Calculated properties

Task: estimate the r2SCAN result for hexagonal PuGa3.
Answer: Ga 4p electron count per atom (filled states) 1.8 and E_F-referenced center of mass of the occupied Ga 4p partial DOS -3.11 eV

Q: What does r2SCAN give for CrPd3Au2 [#65]?
A: The density of states at the Fermi energy including spin-orbit interaction is 0.67 per eV per atom.

Task: estimate the r2SCAN result for the (20-1) surface of monoclinic Dy2O3 [C2/m] (ending in O over O and 2 Dy, from the bulk band edges) (remark: 4f levels left out).
Answer: valence band maximum below the vacuum level 6.54 eV

Task: estimate the r2SCAN result for Hf2VPd [P4/mmm].
Answer: V/N 18.0 Å³ per atom